[r²SCAN+rVV10] W(110) on a LiTaO₃(11−20) (lithium niobate type) substrate (remark: this method failed a lab check: a work of adhesion's change between two substrates): wetting angle = 117 degrees